First-principles data

Within r2SCAN + spin-orbit coupling, ScRuP (P-62m) (remark: The undoped crystal's own electrons and holes change the coefficient by 10 μV/K or more up to 10²¹ per cm³ at 300 K, up to 10²¹ at 600 K and up to 10²¹ at 900 K, and the second set's often at heavier doping and lower temperature too. Those values, of which some even have their sign reversed, hang on the overlap, and on giving electrons and holes the same relaxation time. r2SCAN can close a real gap. HSE06 gives these bands no gap) is found to have a S (undoped, 300 K) of -1 uV/K, a S (undoped, 600 K) of -1 uV/K and a S (undoped, 900 K) of -1 uV/K.
Within r2SCAN + spin-orbit coupling, Sn2SeS3 (Pm) (remark: The undoped crystal's own electrons and holes change the coefficient by 10 μV/K or more up to 10¹⁸ per cm³ at 900 K, and the second set's often at heavier doping and lower temperature too. Those values hang on the gap, and on giving electrons and holes the same relaxation time. r2SCAN usually makes a gap too narrow. HSE06 gives these bands a gap of 1.75 eV) is found to have an intrinsic thermopower along the most conductive direction at 900 K of -257 uV/K, a 900 K undoped thermopower along the axis of second-highest σ of -797 uV/K and an undoped Seebeck coefficient along the third-best conducting direction at 900 K of -167 uV/K.
Within r2SCAN + spin-orbit coupling, PtSeS (P3m1) (remark: The undoped crystal's own electrons and holes change the coefficient by 10 μV/K or more up to 10¹⁸ per cm³ at 300 K, up to 10¹⁹ at 600 K and up to 10²⁰ at 900 K, and the second set's often at heavier doping and lower temperature too. Those values, of which some even have their sign reversed, hang on the gap, and on giving electrons and holes the same relaxation time. r2SCAN usually makes a gap too narrow. HSE06 gives these bands a gap of 0.58 eV) is found to have a S (undoped, 300 K) of -223 uV/K, a S (undoped, 600 K) of -146 uV/K and a S (undoped, 900 K) of -112 uV/K.
Within r2SCAN + spin-orbit coupling, Ba2MgP2 (Ibam) (remark: The undoped crystal's own electrons and holes change the coefficient by 10 μV/K or more up to 10¹⁸ per cm³ at 900 K, and the second set's often at heavier doping and lower temperature too. Those values hang on the gap, and on giving electrons and holes the same relaxation time. r2SCAN usually makes a gap too narrow. HSE06 gives these bands a gap of 1.27 eV) is found to have a S (undoped, 600 K) of -152 uV/K and a S (undoped, 900 K) of -150 uV/K.
Ti2TeSe6 (C2/m) was studied in HSE06 + spin-orbit coupling, where its intrinsic thermopower along the most conductive direction at 300 K equals -230 uV/K, its intrinsic thermopower along the most conductive direction at 600 K equals -103 uV/K, its intrinsic thermopower along the most conductive direction at 900 K equals -39 uV/K, its 300 K undoped thermopower along the axis of second-highest σ equals 427 uV/K, its 600 K undoped thermopower along the axis of second-highest σ equals 210 uV/K and its 900 K undoped thermopower along the axis of second-highest σ equals 128 uV/K.
Within r2SCAN + spin-orbit coupling, AgBiTe2 (R-3m) (remark: The undoped crystal's own electrons and holes change the coefficient by 10 μV/K or more up to 10²⁰ per cm³ at 300 K, up to 10²⁰ at 600 K and up to 10²¹ at 900 K, and the second set's often at heavier doping and lower temperature too. Those values hang on the overlap, and on giving electrons and holes the same relaxation time. r2SCAN can close a real gap. HSE06 gives these bands a gap of 0.15 eV) is found to have a S (undoped, 300 K) of 20 uV/K, a S (undoped, 600 K) of 23 uV/K and a S (undoped, 900 K) of 17 uV/K.
Within r2SCAN + spin-orbit coupling, tetragonal CsAuCl3 perovskite (I4/mmm) (remark: The undoped crystal's own electrons and holes change the coefficient by 10 μV/K or more up to 10¹⁸ per cm³ at 600 K and up to 10¹⁹ at 900 K, and the second set's often at heavier doping and lower temperature too. Those values, of which some even have their sign reversed, hang on the gap, and on giving electrons and holes the same relaxation time. r2SCAN usually makes a gap too narrow. HSE06 gives these bands a gap of 0.94 eV) is found to have an undoped a-axis Seebeck coefficient at 300 K of -117 uV/K, an undoped a-axis Seebeck coefficient at 600 K of -76 uV/K, an undoped a-axis Seebeck coefficient at 900 K of -58 uV/K, a Seebeck coefficient S_c of the undoped material at 300 K of 1053 uV/K, a Seebeck coefficient S_c of the undoped material at 600 K of 627 uV/K and a Seebeck coefficient S_c of the undoped material at 900 K of 473 uV/K.
AuGaO2 (R-3m) was studied in HSE06 + spin-orbit coupling, where its S (undoped, 600 K) equals 64 uV/K and its S (undoped, 900 K) equals 19 uV/K.